Simulation summary

## KNaTeBr2Cl4 (space group C2, #5)
r²SCAN+D3(BJ)-ATM results
highest phonon frequency at q = 0 for the cell used in the calculation: 266.5 cm⁻¹
energy relative to the composition-weighted average of KNaTeBr6 and KNaTeCl6 in their P312 forms: -1.222 meV atom⁻¹

## wolframite-type InVO4 (space group P2/c, #13)
DFT (PBEsol) results
highest phonon frequency at q = 0 for the cell used in the calculation: 804.8 cm⁻¹

## TiPdGe (space group F-43m)
DFT (PBEsol) results
highest phonon frequency at q = 0 for the cell used in the calculation: 271.2 cm⁻¹

## tetragonal SnTiO3
DFT (PBEsol) results
highest phonon frequency at q = 0 for the cell used in the calculation: 836.4 cm⁻¹